Compound; Space group; System; Method; Remark; Result
L12 Rh3Nb; -; -3% biaxial strain in the (111) plane; r2SCAN meta-GGA; -; "electronic density of states near the Fermi level (within about 0.2 eV) 0.503 states/eV per atom; average electron speed at the Fermi level 5.736 10⁵ m/s; average in-plane normal stress (+ tensile, − compressive) -21.38 GPa"
NbK3SeTe3; R3m; -; DFT (PBEsol); -; "calculated largest energy gap near the Fermi level 0.993 eV; calculated E_gap (HOMO-LUMO) 0.993 eV"
SrPbF4; R-3m; -; PET-MAD-S 1.6 (machine-learned potential); without LO-TO splitting; maximum zone-center phonon frequency (no LO-TO splitting) 302 cm^-1
Sr2Ti6O13; C2/m; -; r2SCAN+U; -; B0 134 GPa
Sc-Pd-In compound Sc2Pd9In; P4/mmm; -; r2SCAN meta-GGA; -; B0 159 GPa
Sc-Ru-Zn compound Sc2RuZn3; P63/mmc; -; r2SCAN meta-GGA; -; "absorption cross section per unit volume of a small sphere in water from 400 to 700 nm 15 μm²/μm³; absorption cross section per unit volume of a small sphere in water from 700 to 1350 nm 5.7 μm²/μm³"
MoRhCu2; P4/mmm; -; r2SCAN meta-GGA; -; V/N 13.2 Å³ per atom
platinum tin selenide (PtSnSe); P213; -; r2SCAN meta-GGA; -; r2SCAN Eg w/o SOC 0.60 eV
C9H16O5S; P21; -; HSE06 hybrid DFT; -; "calculated minimum vertical gap between the valence and conduction bands 6.26 eV; calculated fundamental gap including spin–orbit effects 6.24 eV"
BaSb2O6 (barium metaantimonate); P-31m; oxygen vacancy defect; r2SCAN with HSE06 band edges; -; full width at half maximum of the emission band at 300 K for hole capture at charge +1 0.73 eV
Ba6AsPo2I3; C2/m; -; r2SCAN+rVV10; -; "unscreened plasma frequency 2.86 eV; Fermi-surface rms average of vF 5.94 ×10⁵ m/s; ρλ 36.5 ×10⁻¹⁶ Ω m²; lowest plasma frequency ωp 2.74 eV; largest principal plasma frequency 2.93 eV; ρ × λ (best axis) 35.1 ×10⁻¹⁶ Ω m²"
Ti-Pt compound Ti3Pt5; Ibam; -; r2SCAN meta-GGA; metallic, and in good metals electrons carry most of the heat; "Pugh ratio (K/G) 2.86; speed of longitudinal sound waves 4.63 km s⁻¹; transverse speed of sound 2.26 km s⁻¹; average sound velocity 2.54 km s⁻¹; TD 304 K; amorphous limit of the lattice thermal conductivity 0.82 W/m·K"
Pb2FeIrO8; Cmmm; -; r2SCAN meta-GGA; -; "absolute local spin moment on Fe including SOC 3.80 μ_B; absolute local spin moment on Ir including SOC 0.70 μ_B"
scandium gallium oxide (Sc3Ga5O12); Ia-3d; hydrogen at an interstitial site; DD-RSH-CAM; -; "(−1/+1) CTL above the VBM 5.39 eV; (−1/+1) CTL below the CBM 1.36 eV"
Ca-Mg-In compound Ca3Mg2In3; Immm; -; r2SCAN meta-GGA; -; "C11 81.1 GPa; C12 20.0 GPa; C13 32.3 GPa; C22 67.8 GPa; C23 17.7 GPa; C33 49.5 GPa"
LaCrO4 (lanthanum chromate(V)); P21/c; at 300 K; r2SCAN+U; -; ρc_v 2.31 MJ/(m³ K)